Computed values

I4/mmm In(101)/Fm-3m PbF2(111) interface, fit 3
functional: r2SCAN+rVV10 with HSE06 band edges
remark: this method failed a lab check: a barrier's change between two metals on one substrate
electron barrier: 1.55 eV
hole barrier: 3.88 eV